Computed values

Calculations on a (10$\bar{1}$7)-oriented Ti$_2$HfMg$_2$C$_2$O$_3$ surface (R$\bar{3}$m) with r2SCAN meta-GGA yield a surface energy per unit area of 1.67 J m-2. Calculations on a (1$\bar{2}$1)-oriented Al$_2$TeS$_5$ surface (P1) with r2SCAN+rVV10 yield a surface energy per unit area of 0.42 J m-2. Calculations on a (100)-oriented ThP$_2$S$_6$ surface (P4$_2$/m) (thickness t = 13.9 Å) with PET-OMat-S+D3(BJ) (machine-learned potential) yield a surface energy per unit area of 0.34 J m-2. Calculations on a (104)-oriented Be$_3$ZnTe$_4$ surface (I2$_1$2$_1$2$_1$) with r2SCAN meta-GGA yield a surface energy per unit area of 0.39 J m-2. Calculations on a (101)-oriented In$_2$ZnRh$_4$Y surface (P4/mmm) (top layer half a plane of YZn, then Rh) with r2SCAN meta-GGA yield a surface energy per unit area of 1.79 J m-2. With PET-OMAD-S (machine-learned potential), we obtain for a (110)-oriented PdPt$_3$W$_2$ surface (Pmm2) (thickness t = 9.0 Å) a surface energy per unit area of 2.20 J m-2. Calculations on a (011)-oriented In$_6$Sc$_5$Y surface (Immm) (top layer half a plane of Y, then In) with r2SCAN meta-GGA yield a surface energy per unit area of 1.36 J m-2. With r2SCAN meta-GGA, we obtain for a (130)-oriented Ca$_2$BAsN$_4$ surface (I$\bar{4}$) a surface energy per unit area of 0.95 J m-2. With r2SCAN meta-GGA, we obtain for a (114)-oriented Pd$_7$Fe surface (I4/mmm) (top layer Pd7Fe, then Pd7Fe) a surface energy per unit area of 1.59 J m-2. Calculations on a (10$\bar{1}$0)-oriented InPdBa surface (P$\bar{6}$2m) (thickness t = 20.1 Å) with DFT (PBEsol) yield a surface energy per unit area of 0.66 J m-2. With r2SCAN+rVV10, we obtain for the (010) surface of ScRe2O6 (P21/c) a surface energy per unit area of 2.20 J m-2. Calculations on the (010) surface of AgAsSe3F6 (C2/m) with r2SCAN+rVV10 yield a surface energy per unit area of 0.20 J m-2. Calculations on the (01-12) surface of NaLiSn2Br3Cl3 (R3) with r2SCAN+rVV10 yield a surface energy per unit area of 0.17 J m-2. Calculations on the (01-18) surface of LiNO3 (R-3c) with r2SCAN meta-GGA yield a surface energy per unit area of 0.30 J m-2. With HSE12s, we obtain for a (110)-oriented SnCo$_4$Sc$_5$ surface (P4/mmm) (thickness t = 6.5 Å) (remark: doubtful: it includes the strain energy of another functional's geometry) a surface energy per unit area of 1.36 J m-2. With r2SCAN meta-GGA, we obtain for a (114)-oriented ZnGeAsP surface (I2$_1$2$_1$2$_1$) (remark: may be polar) a surface energy per unit area of 0.90 J m-2. With r2SCAN+rVV10, we obtain for the (01-12) surface of KSrCl3 (R-3) a surface energy per unit area of 0.28 J m-2. With r2SCAN meta-GGA, we obtain for a (10$\bar{1}$7)-oriented In$_2$Hf$_3$P$_2$ surface (R$\bar{3}$m) a surface energy per unit area of 0.66 J m-2. Calculations on the (021) surface of dimorphite (As4S3) (Pnma) with r2SCAN+rVV10 yield a surface energy per unit area of 0.17 J m-2. Calculations on a (10$\bar{1}$2)-oriented GaNi$_2$Sc surface (P6$_3$/mmc) (nonmagnetic calculation) with r2SCAN meta-GGA yield a surface energy per unit area of 1.67 J m-2. With r2SCAN meta-GGA, we obtain for a (10$\bar{1}$1)-oriented Pd$_3$Se$_2$ surface (R32) (top layer PdSe, then Pd) a surface energy per unit area of 0.59 J m-2. With r2SCAN meta-GGA, we obtain for a (123)-oriented Ru$_6$NiTa$_5$ surface (Immm) (nonmagnetic calculation) a surface energy per unit area of 2.40 J m-2. With r2SCAN+rVV10, we obtain for a (111)-oriented Sc$_2$Y$_2$O surface (P4/mmm) a surface energy per unit area of 1.36 J m-2. With r2SCAN meta-GGA, we obtain for a (001)-oriented Co$_3$FeW$_2$Ti$_2$CaNaAs$_6$ surface (Pm) (nonmagnetic calculation) a surface energy per unit area of 0.94 J m-2. Calculations on a (111)-oriented Li$_3$KGeO$_4$ surface (P$\bar{1}$) (top layer 2 Li, then Li) with r2SCAN meta-GGA yield a surface energy per unit area of 0.57 J m-2. Calculations on a (101)-oriented MoAl$_2$N$_4$ surface (I$\bar{4}$2d) with r2SCAN meta-GGA yield a surface energy per unit area of 1.71 J m-2. With r2SCAN meta-GGA, we obtain for a (01$\bar{1}$)-oriented LaLuB$_2$O$_6$ surface (P$\bar{1}$) a surface energy per unit area of 0.74 J m-2. With r2SCAN+rVV10, we obtain for the (001) surface of SrLaO2(O2) (Amm2) (remark: may be polar) a surface energy per unit area of 0.55 J m-2. Calculations on a (001)-oriented Li$_{15}$Mn$_4$O$_{13}$P$_7$ surface (P$\bar{4}$2m) with r2SCAN meta-GGA yield a surface energy per unit area of 3.45 J m-2. Calculations on a (01$\bar{1}$)-oriented C$_7$H$_8$CuIN$_2$O surface (P$\bar{1}$) (top layer H (out of OH$_2$), then OH (out of OH$_2$) and CH) with r2SCAN+rVV10 yield a surface energy per unit area of 0.13 J m-2. With DFT (PBEsol), we obtain for a (100)-oriented PdLa$_3$ surface (Pnma) (thickness t = 10.8 Å) a surface energy per unit area of 0.98 J m-2. Calculations on the (100) surface of Ba3Ge4 (Immm) (8.5 Å film) with PET-MAD-S 1.6 (machine-learned potential) yield a surface energy per unit area of 0.50 J m-2.